DFT results

At the r²SCAN level, Ti3Mo3B4 (Amm2) shows a plasma frequency ωp of 3.81 eV, a r.m.s. Fermi speed of 4.28 ×10⁵ m/s, a ρ·λ of 15.0 ×10⁻¹⁶ Ω m², a smallest intraband plasma frequency of 3.00 eV, a maximum Drude plasma frequency of 5.04 eV and a figure of merit ρλ along the optimal transport axis of 8.76 ×10⁻¹⁶ Ω m².

According to r²SCAN, orthorhombic AlPdHo has a plasma frequency ωp of 3.58 eV, a r.m.s. Fermi speed of 4.83 ×10⁵ m/s, a ρ·λ of 19.8 ×10⁻¹⁶ Ω m², a smallest intraband plasma frequency of 2.81 eV, a maximum Drude plasma frequency of 4.10 eV and a figure of merit ρλ along the optimal transport axis of 15.9 ×10⁻¹⁶ Ω m².

According to r²SCAN, PdNi3Zr2HfAs4 (Pm) has a plasma frequency ωp of 1.10 eV, a r.m.s. Fermi speed of 2.28 ×10⁵ m/s, a ρ·λ of 98.9 ×10⁻¹⁶ Ω m², a smallest intraband plasma frequency of 0.74 eV, a maximum Drude plasma frequency of 1.30 eV and a figure of merit ρλ along the optimal transport axis of 69.1 ×10⁻¹⁶ Ω m².

According to r²SCAN, AuPt3As8 (R-3) has a plasma frequency ωp of 2.96 eV, a r.m.s. Fermi speed of 4.28 ×10⁵ m/s, a ρ·λ of 26.7 ×10⁻¹⁶ Ω m², a smallest intraband plasma frequency of 2.79 eV, a maximum Drude plasma frequency of 3.28 eV and a figure of merit ρλ along the optimal transport axis of 22.2 ×10⁻¹⁶ Ω m².